We ran r2SCAN on PbF2 (P-62m) and found that its magnetic moment is 0.00 μB per formula unit.

We ran r²SCAN+SOC on La2MnPd3P4 (P-4m2, no. 115) (remark: not the ground state) and found that its net moment is 4.13 μB/formula unit.